Compound, Space group, System, Method, Remark, Result, expt.
Ta₄Nb₃Mo₄, C2/m, -, r2SCAN meta-GGA, -, mean Bader basin volume (Ta) 16.9 Å³; mean Bader basin volume (Nb) 15.8 Å³; mean Bader basin volume (Mo) 18.2 Å³, -
As₂Se₅, Fdd2, -, r²SCAN and r²SCAN+rVV10, -, electronic permittivity 6.38; ionic permittivity 0.89; refractive index 2.53; birefringence 0.196; reflectance below the gap 0.187; electronic polarisability 32.8 Å³ per formula unit, "As2Se5 (amorphous, glass): refractive index 2.653 (at 5000 nm)"
YCl₃, R3̄c, -, QSGW, -, least direct gap by QSGW 8.93 eV, -
SrNi2P2, I4/mmm, -, r2SCAN meta-GGA, -, plasma frequency 4.89 eV; rms Fermi velocity 5.11 ×10⁵ m/s; resistivity times mean free path 10.8 ×10⁻¹⁶ Ω m²; lowest plasma frequency 3.05 eV; highest plasma frequency 5.58 eV; resistivity times mean free path along best axis 8.33 ×10⁻¹⁶ Ω m², -
monoclinic HfO₂, P2₁/c, (Ba_Hf–La_Hf) defect complex, PBE0, the host may rearrange around Ba_Hf–La_Hf(0); the host may rearrange around Ba_Hf–La_Hf(-1), transition level above valence band (0/-1) 1.25 eV, -
NaCa2BiCl8, P2/m, -, r²SCAN+rVV10, -, mean electron effective mass 1.10 m_e, -
Mg₂Ni₃O₈, C2/m, -, r²SCAN+U, -, elastic constant (C46) -10.0 GPa, -
PtPdGe₂, Pmn2₁, "(001) biaxial strain, ε = +0.75%", PET-OMat-S (machine-learned potential), -, volume 16.9 Å³/atom, -
CaAu₈Sn₃, R3m, -, r2SCAN meta-GGA, -, mean Bader charge (Ca) 1.49 e; mean Bader charge (Au) -0.35 e; mean Bader charge (Sn) 0.43 e, -
antifluorite K₂Te, -, -, r2SCAN meta-GGA, -, formation energy -1.23 eV/atom, -
In₂Te₃, I4₁md, "point defect F_Te, Wyckoff position 8b at (0, 0.24, 0.23), most favourable chemical potential limit for the defect", r²SCAN+rVV10 with HSE06 band edges, -, formation energy with Fermi level at valence band top (charge +1) 0.44 eV; formation energy with Fermi level at valence band top (charge -1) 2.11 eV, -
TaMoN2, P-6m2, -, r2SCAN meta-GGA, -, bulk modulus 360 GPa, -